Simulation summary

When AcBiSnO6 (space group P-31c) is calculated with DFT-r2SCAN, the B/G ratio is 2.51, the longitudinal sound velocity is 4.94 km s⁻¹, the transverse wave speed c_T is 2.52 km s⁻¹, the mean acoustic wave velocity is 2.82 km s⁻¹, the Debye temperature θ_D is 335 K and the minimum lattice thermal conductivity κ_min is 0.88 W m-1 K-1.
We ran DFT-r2SCAN on Sr2BiSbO6 (space group C2/m) and found that its B/G ratio is 2.82, its longitudinal sound velocity is 5.42 km s⁻¹, its transverse wave speed c_T is 2.66 km s⁻¹, its mean acoustic wave velocity is 2.99 km s⁻¹, its Debye temperature θ_D is 362 K and its minimum lattice thermal conductivity κ_min is 0.99 W m-1 K-1.